Computed values

Calculations on a substitutional Ti impurity at the Nb site (Ti_Nb) (site 3 of 3) in hexagonal Nb1 Se2 (space group P-6m2) (1 in every 12 substituted) with rVV10 (remark: doubtful) yield an average DOS within approximately ±0.4 eV of the Fermi level of 0.668 states/eV per atom and a largest atomic spin magnetic moment of 0.475 μB.
Calculations on Bi2MnPdO6 (space group R3) with r2SCAN+U yield a number of 6s electrons per bismuth atom in filled states of 1.8, a bismuth 6s band centre (filled states only, valence band top at zero) of -9.34 eV, a number of 6p electrons per bismuth atom in filled states of 1.3, a bismuth 6p band centre (filled states only, valence band top at zero) of -4.39 eV, a number of 3d electrons per manganese atom in filled states of 5.1 and a manganese 3d band centre (filled states only, valence band top at zero) of -3.04 eV.
Calculations on C14H20MnN2O10 (space group P-1) with r2SCAN+rVV10 yield an elastic stiffness C45 of 1.2 GPa, an elastic stiffness C46 of -0.1 GPa and an elastic stiffness C56 of 3.7 GPa.
Calculations on monoclinic C6H2N6O2 (space group P21/c) with r2SCAN+rVV10 yield a shortest H–N bond length of 1.02 angstrom, a shortest C–O bond length of 1.22 angstrom, a smallest nitrogen–nitrogen separation d_min of 1.31 angstrom and a shortest C–N bond length of 1.33 angstrom.
Calculations on rhombohedral C2 K2 Mg1 O6 (space group R-3m) with r²SCAN yield an abs(C_Q) for Mg of 2.66 MHz, a highest zero-field quadrupole resonance frequency of the Mg nuclei of 0.797 MHz, an electric field gradient V_zz at C of 3.06 ×10²¹ V/m², an asymmetry parameter of the electric field gradient at C of 0.00, an electric field gradient V_zz at O of -13.2 ×10²¹ V/m² and an asymmetry parameter of the electric field gradient at O of 0.96.
Calculations on a substitutional Zn impurity at the Al site (Zn_Al) in orthorhombic Al1 Mg1 Sb1 Te1 (space group Pca21) with the study of a defect (r2SCAN+rVV10, against HSE06's band edges, with one trapped carrier's self-interaction removed) yield an energy of formation of the defect with the Fermi energy at the gap centre, in the growth limit that favours it of -0.02 eV.
With the study of doping limits (r2SCAN+rVV10, against HSE06's band edges), we obtain for cubic Te3 Y2 (space group Ia-3) a lowest Fermi level attainable by p-type doping, referenced to the VBM of 0.05 eV and a depth of the n-type pinning level below the bottom of the conduction band of -0.04 eV.
With HSE, we obtain for K2NaLiO2 (space group Ibam) a computed band gap of 4.27 eV.
With r2SCAN+U, we obtain for Bi2MnF11 (space group C2/c) a volume scaling exponent of the magnetic moment of -0.02 and a bulk modulus of elasticity of 57.1 GPa.
Calculations on hexagonal Au1 Ca1 Sb1 (space group P63mc) (+2.4% [1-100] uniaxial strain) with r²SCAN yield an average DOS within approximately ±0.2 eV of the Fermi level of 0.035 states/eV per atom, a ΔE vs. the undeformed cell of 4.114 meV per atom and a uniaxial tensile stress (negative in compression) of 2.163 GPa.
With HSE, we obtain for cubic Bi3 Cd1 N1 (space group Pm-3m) a V/N of 24.2 Å^3/atom.
Calculations on Ru at an interstitial site (Ru_i) in fluorite CeO2 with r2SCAN with HSE06 band edges (remark: further charges may be stable) yield a number of singly occupied orbitals in the +4 charge state of 0.00, a number of singly occupied orbitals in the +3 charge state of 1 and a number of singly occupied orbitals in the +2 charge state of 0.00.
Calculations on cubic Cs2NaCmCl6 (space group Fm-3m) with r2SCAN+rVV10 yield a number of 5p electrons per cesium atom in filled states of 6.0, a cesium 5p band centre (filled states only, valence band top at zero) of -6.40 eV, an occupation number n_6d per Cm atom of 1.8, an occupation number n_5f per Cm atom of 7.1, an ε_5f − E_VBM (Cm, occupied states) of -1.06 eV and a number of 3p electrons per chlorine atom in filled states of 5.6.
With PET-OMAD-S (machine-learned potential), we obtain for hexagonal Ba1 Pt1 Se1 (space group P63/mmc) a lowest q = 0 optical phonon frequency ν_opt (minus sign if imaginary) of 50.85 cm⁻¹.
With r²SCAN, we obtain for monoclinic O12 P3 Sr2 V1 (space group C2/c) a CBM effective mass of 3.70 m_e.
Calculations on triclinic F8 Li2 Mn3 (space group P-1) with r2SCAN+U yield a magnetic moment of 0.38 μ_B/atom.
With r2SCAN with HSE06 band edges, we obtain for an Al-on-Si antisite defect (Al_Si) in monoclinic Al2 Ca4 O11 Si2 (space group C2) (remark: further charges may be stable) a transition level ε(0/-) measured from the VBM of 1.09 eV and a transition level ε(0/-) measured down from the CBM of 5.48 eV.
With r²SCAN, we obtain for SrIrSi2 (space group Cmcm) an average net Bader charge per Sr atom of 1.37 e, an average net Bader charge per Ir atom of -1.97 e and an average net Bader charge per Si atom of 0.30 e.
With r2SCAN+rVV10 shifted to the HSE06 gap, we obtain for C19H15N3O (space group P-1) a n(589 nm) at 6° from the a axis of 1.65, an index of refraction at 589 nm for light polarized 48° from the c-axis of 1.90 and a refractive index at 589 nm in a direction 42° from the b axis of 1.93.
With OFR2, we obtain for hexagonal Mo1 N2 (space group P-6m2) (-1% (0001) biaxial strain) a ΔE vs. the undeformed cell of 4.154 meV per atom and an avg. in-plane stress (+ = tension) of -6.715 GPa.
With r²SCAN, we obtain for a (11-22) slab of hexagonal Ga1 Hf1 Pd1 (space group P-62c) (a half-occupied layer of Pd termination above Pd and Ga) a vacuum work function of 4.33 eV.
With r²SCAN, we obtain for BaSiO3 (space group P212121) an electric field gradient V_zz at Ba of 10.7 ×10²¹ V/m², an asymmetry parameter of the electric field gradient at Ba of 0.72, an abs(C_Q) for Ba of 61.2 MHz, a highest zero-field quadrupole resonance frequency of the Ba nuclei of 33.2 MHz, an electric field gradient V_zz at Si of -4.22 ×10²¹ V/m² and an asymmetry parameter of the electric field gradient at Si of 0.81.
With r2SCAN+U, we obtain for tetragonal Ce1 Mo1 O6 Zr1 (space group P42nm) a magnetic moment of 0.22 μ_B/atom.
Calculations on N at an interstitial site (N_i) in amorphous O-Al-Hf (25 at.% Al and 12.5 at.% Hf, balance O) with HSE (remark: this method missed its lab check; a learned potential made the glass) yield a std. dev. over sites, vertical level vs. VBM, +1 → 0 of 0.45 eV, a std. dev. over sites, vertical level vs. VBM, 0 → +1 of 0.28 eV, a std. dev. over sites, vertical level vs. VBM, 0 → -1 of 0.67 eV, a std. dev. over sites, vertical level vs. VBM, -1 → 0 of 0.38 eV and a std. dev. over sites, vertical level vs. VBM, -2 → -3 of 0.30 eV.